## cubic CrF3 (Fd-3m)
r2SCAN+U results
field gradient Vzz (Cr): 0.133 ×10²¹ V/m²
field gradient's asymmetry (Cr): 0.11
quadrupole coupling size (Cr): 0.484 MHz
highest NQR line (Cr): 0.242 MHz
field gradient Vzz (F): 12.6 ×10²¹ V/m²
field gradient's asymmetry (F): 0.31